First-principles data

| crystal | space group | theory | result |
|---|---|---|---|
| fcc potassium | - | PBE+D3(BJ) | unit cell volume (4 atoms) 275.8 Å³ |
| ordered CdSe0.5Te0.5 | R3m, #160 | r2SCAN meta-GGA | volume of the unit cell (hexagonal axes) 383.6 Å³; number of atoms in the cell 12; volume per atom 31.97 Å³ |
| K6B2As3P | P1, #1 | r2SCAN meta-GGA | unit-cell volume (12 atoms) 366.5 Å³ |
| LiMoB4 | P6/mmm, #191 | r2SCAN meta-GGA | unit cell volume (6 atoms) 53.34 Å³ |
| LaRh3Ga2 | P6/mmm, #191 | GGA-PBEsol | unit-cell volume (Z = 1) 102.8 Å³ |
| SrCu3S3 | P63/m | r2SCAN meta-GGA | unit cell volume 295.7 Å³; number of formula units Z 2 |
| Co5AlSi4 | P4/mmm, #123 | PET-OMat-S (machine-learned potential) | cell volume 109.8 Å³; number of formula units Z 1 |
| Ni3In2Bi | P6/mmm | MACE-MPA-0 (machine-learned potential) | cell volume (6 atoms) 108.7 Å³ |
| ordered Hf0.25Zr0.5Ti0.25S2 | P-4m2, #115 | MACE-MPA-0 (machine-learned potential) | unit cell volume 241.1 Å³; number of atoms in the cell 12 |
| Ba3Lu4O9 | R3 | MACE-MPA-0 (machine-learned potential) | cell volume V (hexagonal axes) 787.7 Å³; number of atoms in the cell 48 |
| Tb6IrGa | I222 | r2SCAN meta-GGA | volume of the conventional unit cell 865.0 Å³; number of atoms in the cell 32; volume per atom 27.03 Å³ |
| YZnAl2 | Cmcm, #63 | r2SCAN meta-GGA | unit cell volume (16 atoms) 306.1 Å³; volume per atom 19.13 Å³ |
| rock-salt copper(I) chloride | - | PET-MAD-S 1.6 (machine-learned potential) | conventional cell volume 130.3 Å³; number of atoms in the cell 8 |
| Hf3ZrP4I4 | P3m1, #156 | PBE+D3(BJ) | unit cell volume 314.3 Å³; number of formula units Z 1; volume per atom 26.20 Å³ |
| Hf3SiO8 | P-43m, #215 | HSE06 hybrid DFT | unit cell volume (12 atoms) 122.9 Å³; volume per atom 10.24 Å³ |
| Sr2SnS3 | C2/m, #12 | r2SCAN meta-GGA | conventional cell volume 645.5 Å³; number of atoms in the cell 24 |